CaBiTaO6 (P-31c)
functional: r2SCAN shifted to the HSE06 gap
ordinary refractive index at 589 nm: 2.26
refractive index nc at 589 nm: 1.98

alpha-NiMoO4 (C2/m)
functional: SevenNet-l3i5 (machine-learned potential)
V/N: 12.9 Å³/atom

Rh2P(100) (Fm-3m) on top of TiAlN2(001) (P4/mmm) [rock salt (100)]
functional: r2SCAN+rVV10
work of separation: 3.70 J/m2
shortest interatomic distance across the interface: 2.16 Å
work function difference (Rh2P minus TiAlN2): 2.94 eV

SrZnOTe (P6_3mc), mobile electrons
functional: HSE06 + spin-orbit coupling
maximum PF/τ at 300 K: 19 ×10¹⁰ W/(m K² s)
maximum PF/τ at 600 K: 53 ×10¹⁰ W/(m K² s)
maximum PF/τ at 900 K: 85 ×10¹⁰ W/(m K² s)

Y4PS3 (I4/mmm)
functional: DFT-r2SCAN
N(EF): 0.37 per eV per atom

Tl2PuSnSe4 (P2/m)
functional: r2SCAN+rVV10
magnetic moment per atom: 0.00 μ_B/atom

amorphous tantalum zirconium silicon oxide (Zr/(Ta+Zr+Si) = 0.21, Si/(Ta+Zr+Si) = 0.05)
functional: r2SCAN+rVV10
remark: a learned potential made the glass
site-averaged O Born charge: -2.44 e
site-averaged Si Born charge: 4.21 e
site-averaged Ta Born charge: 6.02 e
site-averaged Zr Born charge: 5.34 e

TeSO6 (C2/m)
functional: r2SCAN+D4
exfoliation energy: 13.9 meV Å⁻²
E_exf (no vdW term): 2.4 meV Å⁻²

Ti4Ni2Al5 (P2/m)
functional: DFT-r2SCAN
Drude plasma energy ħΩ_p: 2.73 eV
RMS Fermi velocity: 2.93 ×10⁵ m/s
bulk resistivity × electron mean free path: 21.2 ×10⁻¹⁶ Ω m²
minimum plasma frequency: 2.09 eV
maximum Drude plasma frequency: 3.49 eV
ρ0λ along the best axis: 14.4 ×10⁻¹⁶ Ω m²

TaNiTe5 (Cmcm)
functional: r2SCAN+rVV10
average Bader charge of Ni: 0.04 e
average Bader charge of Ta: 1.38 e
average Bader charge of Te: -0.28 e

Ba3Rh (Immm)
functional: DFT-r2SCAN
V/N: 48.4 Å³/atom

Rb2In2B2P4O16(OH)2 (P-1)
functional: DFT-r2SCAN
convex hull distance ΔE_hull: 0.0 meV atom⁻¹
cohesive energy of the solid: 5.24 eV/atom
density: 3.72 g cm⁻³

ZrPtS3Te (P3m1), +1% (0001) biaxial strain
functional: r2SCAN+D3(BJ)
V/N: 23.1 Å³/atom

Pd(110)–monolayer WSe2 interface
functional: r2SCAN+rVV10
unrelaxed W_sep: 1.399 J/m2
interlayer distance: 2.299 Å
work function Φ of the contact: 4.767 eV

GeNb2Se4 (P2_1/c)
functional: r2SCAN+rVV10 shifted to the HSE06 gap
theoretical excess of the optical onset over the energy gap: 0.12 eV
direct optical absorption onset E_onset at 10 μm⁻¹: 0.80 eV
absorption coefficient at 589 nm from direct transitions: 17 per μm
theoretical maximum power conversion efficiency of a 0.5 μm thick solar cell from direct absorption: 2.0 %

Li2Ga2Se3Te (C2), -2% (010) biaxial strain
functional: DD-r2SCANH+SOC
theoretical Eg: 3.34 eV

BaSr2CaS4 (P2/m)
functional: r2SCAN+rVV10
stiffness coefficient c11: 95.4 GPa
stiffness coefficient c12: 28.2 GPa
stiffness coefficient c13: 36.5 GPa
stiffness coefficient c22: 95.1 GPa
stiffness coefficient c23: 36.7 GPa
stiffness coefficient c33: 89.3 GPa

La2TeF4 (R-3m), (10-11) facet, F termination above La, from the bulk band edges
functional: DFT-HSE06
surface ionization energy: 4.93 eV

La8FeGa2 (C2/m)
functional: DFT-r2SCAN
magnetic moment per atom: 0.00 μ_B/atom

Sr2CuO2ClBr (I4mm)
functional: MACE-MPA-0 (machine-learned potential)
remark: without LO-TO splitting
top zone-centre optical mode: 479 cm-1

Sc4FeCo3 (I4/mmm), Ga_Co (site 1 of 2), 1/12 substitution
functional: HSE12s
density of states within about 0.4 eV of the Fermi energy: 0.280 states/eV per atom

Ca6Pd5 (Immm)
functional: DFT-r2SCAN
4d orbital population per Pd atom (occupied states): 9.7
band center ε_4d − EF of occupied Pd states: -2.77 eV

CrCdAlF6 (P312)
functional: r2SCAN+rVV10
remark: doubtful: it relaxed to a cell whose proportions differ from the given one's by over 8%
magnetic moment per atom: 0.33 μ_B/atom

TiW3 (Immm), (011) facet, Ti termination above W and, on the other side, W termination above W and W
functional: DFT-r2SCAN
avg. surface energy γs: 3.33 J/m2
average isotropic surface stress (positive = tensile): 3.0 N/m